Computed values

We ran r2SCAN+SOC on a sodium-for-aluminum substitution (Na$_\text{Al}$) in NiAs-type aluminum arsenide (space group P6$_3$/mmc) (2.78% Na) and found that its density of states within about 0.4 eV of the Fermi level is 0.242 states/eV per atom.

We ran DFT-LDA on NbWS$_2$Se$_2$ (space group P$\bar{3}$m1) and found that its density of states within about 0.4 eV of the Fermi level is 0.388 states/eV per atom.

We ran r²SCAN on YZn2AlGa (space group Pma2) (2 + 2 superlattice) and found that its density of states within about 0.4 eV of the Fermi level is 0.233 states/eV per atom.

We ran GGA-PBEsol on a sodium-for-zirconium substitution (Na$_\text{Zr}$) in titanium zirconium carbide (Ti$_4$Zr$_2$C$_5$) (space group C2/m) (1 in 6) and found that its density of states within about 0.4 eV of the Fermi level is 0.376 states/eV per atom.

When a vanadium-for-molybdenum substitution (6-fold site) in ordered W$_{0.5}$Mo$_{4.5}$Ge$_3$ (space group C2) (1 in 18) is calculated with r²SCAN, the density of states within about 0.4 eV of the Fermi level is 0.617 states/eV per atom.

We ran HSE on the Ir-Co compound Ir$_3$Co$_2$ (space group I4/mmm) and found that its density of states within about 0.4 eV of the Fermi level is 0.557 states/eV per atom, its spin polarisation near the Fermi level is -7.66 % and its largest spin moment on one atom is 2.322 μB.

We ran HSE on Ir substituting for W in WAl12 (space group Im-3) (1 in 4) (remark: doubtful) and found that its density of states within about 0.4 eV of the Fermi level is 0.236 states/eV per atom.

When a silver-for-titanium substitution (Ag$_\text{Ti}$) in h-TiAl$_2$ (12.5% Ag) is calculated with HSE, the density of states within about 0.4 eV of the Fermi level is 0.322 states/eV per atom.